First-principles data

ScGaAl (space group Immm) by r2SCAN -> ρλ product along the least favorable axis 26.2 ×10⁻¹⁶ Ω m²
Ni2ZrSi (space group P63/mmc) by r2SCAN -> ρλ product along the least favorable axis 29.3 ×10⁻¹⁶ Ω m², current spin polarization 18 %